First-principles data

Compound	Symmetry	Method	Calculated density [g/cc]
NiCr5O9	P-3, no. 147	r2SCAN+U	5.29